Calculated properties

AM05 gives B11 CuTi a unit cell volume of 55.00 Å³ and a number of atoms in the cell of 4.
r2SCAN meta-GGA gives BePt2V (space group P4/mmm) a unit cell volume (Z = 1) of 51.44 Å³ and a volume per atom of 12.86 Å³.
TPSS gives GaZnScCa (space group F-43m) a unit cell volume (Z = 4) of 333.7 Å³.
r2SCAN+D3(BJ) predicts that MoTiS4 (space group P-6m2) has a unit cell volume (6 atoms) of 110.8 Å³.
r2SCAN+U gives NiGeB2O6 (space group R-3) a unit cell volume (hexagonal axes, Z = 3) of 257.4 Å³.
r2SCAN meta-GGA predicts that BAlNP (space group Pmm2) has a unit cell volume (Z = 1) of 44.60 Å³.
PET-MAD-S 1.6 (machine-learned potential) predicts that BeZnSeTe (space group P3m1) has a conventional cell volume of 91.51 Å³ and a number of formula units Z of 1.
DFT (PBEsol) predicts that Sn5Si7 (space group P3m1) has a unit cell volume of 307.4 Å³ and a number of formula units Z of 1.
r2SCAN+rVV10 gives In3TeS2Cl3 (space group Cmc21) a unit cell volume of 1011 Å³, a number of formula units Z of 4 and a volume per atom of 28.09 Å³.
r2SCAN+rVV10 predicts that SbAsSe4 (space group P21/c) has a unit-cell volume (Z = 4) of 635.0 Å³ and a volume per atom of 26.46 Å³.
r2SCAN+rVV10 gives TlRbTeSe4 (space group Cm) a unit-cell volume of 426.2 Å³, a number of atoms in the cell of 14 and a volume per atom of 30.44 Å³.
DFT (PBEsol) predicts that AlSc4N5 (space group R-3m) has a unit cell volume (hexagonal axes) of 317.4 Å³, a number of atoms in the cell of 30 and a volume per atom of 10.58 Å³.
PET-OMat-S (machine-learned potential) predicts that VKH3 (space group Pm-3m) has a unit cell volume (5 atoms) of 60.38 Å³.
r2SCAN meta-GGA gives Ti3MnPt12 (space group P4/mmm) a unit cell volume of 240.8 Å³ and a number of atoms in the cell of 16.
r2SCAN meta-GGA predicts that TaTiO4 (space group I-4m2) has a cell volume of 150.7 Å³ and a number of atoms in the cell of 12.
r2SCAN+D3(BJ) gives SiGeO4 (space group Cmmm) a unit cell volume of 101.6 Å³, a number of atoms in the cell of 12 and a volume per atom of 8.467 Å³.